DFT results

We ran MS-B86bl on a neutral zirconium vacancy (V_Zr) in Hf₃ZrP₄ (#156) (32-atom cell) and found that its density of states within about 0.4 eV of the Fermi level is 0.328 states/eV per atom.
When a neutral iridium antisite on the tantalum site (Ir_Ta) (14-fold site) in Ta₈Ir (#139) (27-atom cell) is calculated with r²SCAN, the density of states within about 0.4 eV of the Fermi level is 0.807 states/eV per atom.
When Sb₂AsTeSe (#12) is calculated with rev-vdW-DF2, the density of states within about 0.4 eV of the Fermi level is 0.245 states/eV per atom and the energy of mixing from Sb2AsTe2 and Sb2AsSe2 in the C2/m structure is 11.48 meV/atom.
When MgAu₂SiS₂TeSe (#9) is calculated with GGA-PBEsol, the density of states within about 0.4 eV of the Fermi level is 0.282 states/eV per atom.
When the neutral cobalt self-interstitial (Coᵢ) in Ta₂Co₃Au₂ (#166) (28-atom cell) is calculated with GGA-PBEsol (remark: doubtful), the density of states within about 0.4 eV of the Fermi level is 0.781 states/eV per atom, the spin polarisation near the Fermi level is -0.93 %, the net spin moment of the cell is 0.248 μB and the largest spin moment on one atom is 0.930 μB.
We ran TASK on Rh substituting for Pt in L12 PtNi3 (Pm-3m) (1 in 8) and found that its density of states within about 0.4 eV of the Fermi level is 1.171 states/eV per atom, its spin polarisation near the Fermi level is -75.69 % and its largest spin moment on one atom is 0.917 μB.
We ran WC on BaTa₄C₆ (#123) (on the lattice of BaTa4O6) and found that its density of states within about 0.4 eV of the Fermi level is 0.544 states/eV per atom.
We ran MGGAC on CePd₂Al₃In₅ (#8) and found that its density of states within about 0.4 eV of the Fermi level is 0.325 states/eV per atom, its spin polarisation near the Fermi level is 25.59 % and its largest spin moment on one atom is 1.076 μB.
We ran r2SCAN-L on L12 HfPt₃ (#221) and found that its density of states within about 0.4 eV of the Fermi level is 0.159 states/eV per atom.
We ran HSE06+D3(BJ) on substitutional gallium on the zinc site (Ga_Zn) in ZnC (#194) (25% Ga) and found that its density of states within about 0.4 eV of the Fermi level is 0.149 states/eV per atom.
When a neutral tantalum vacancy (V_Ta) (next to 13 Ta and 1 Ti) in Ti₂Ta₅ (#139) (35-atom cell) is calculated with vdW-DF2, the density of states within about 0.4 eV of the Fermi level is 1.456 states/eV per atom.
When TiCuAgF8 (P3m1) is calculated with LDA, the density of states within about 0.4 eV of the Fermi level is 0.679 states/eV per atom and the largest spin moment on one atom is 0.062 μB.
When a neutral boron vacancy (V_B) (site 3 of 3) in NbW₂MoB₄ (#38) (24-atom cell) is calculated with MS-PBEl (remark: doubtful: the average over energy may be far from the value at the Fermi level itself, and can even change the other way), the density of states within about 0.4 eV of the Fermi level is 0.384 states/eV per atom.
We ran r²SCAN on AuNi₂Sn₃ (#194) and found that its density of states within about 0.4 eV of the Fermi level is 0.421 states/eV per atom.
We ran r²SCAN on Ag substituting for Ru (site 1 of 9) in Ru9Ir7 (P3m1) (3.7% Ag) and found that its density of states within about 0.4 eV of the Fermi level is 0.917 states/eV per atom.
We ran LDA on BaMn₂As₂O (#123) and found that its density of states within about 0.4 eV of the Fermi level is 0.663 states/eV per atom and its largest spin moment on one atom is 3.026 μB.
When a neutral Al vacancy in PuAl3 (Pm-3m) (32-atom cell) is calculated with HSE06 (remark: not the ground state), the density of states within about 0.4 eV of the Fermi level is 0.347 states/eV per atom, the spin polarisation near the Fermi level is -1.07 %, the net spin moment of the cell is 41.72 μB and the largest spin moment on one atom is 4.782 μB.
When substitutional silicon on the gallium site (Si_Ga) (5-fold site) in ScPdGa₄ (#11) (1 in 16) is calculated with r²SCAN, the density of states within about 0.4 eV of the Fermi level is 0.281 states/eV per atom.
When substitutional iridium on the vanadium site (Ir_V) in inverse trirutile WV₂O₆ (1 in 8) is calculated with GGA-PBEsol, the density of states within about 0.4 eV of the Fermi level is 0.504 states/eV per atom, the spin polarisation near the Fermi level is 41.90 %, the net spin moment of the cell is 10.96 μB and the largest spin moment on one atom is 1.272 μB.
We ran r²SCAN on BaCaPtAl (R3m) and found that its density of states within about 0.4 eV of the Fermi level is 0.863 states/eV per atom.
We ran HSE06 on Ru₂MoAl₇Co (#8) and found that its density of states within about 0.4 eV of the Fermi level is 0.157 states/eV per atom, its spin polarisation near the Fermi level is -9.83 % and its largest spin moment on one atom is 1.856 μB.
We ran HSE06 on MnPd9Au2 (P4/mmm) and found that its density of states within about 0.4 eV of the Fermi level is 0.513 states/eV per atom and its largest spin moment on one atom is 4.454 μB.
We ran r²SCAN on ZrNbCN (#123) and found that its density of states within about 0.4 eV of the Fermi level is 0.351 states/eV per atom.
When Cr₂CuN (#59) is calculated with LDA (remark: doubtful: the average over energy may be far from the value at the Fermi level itself, and can even change the other way), the density of states within about 0.4 eV of the Fermi level is 0.804 states/eV per atom.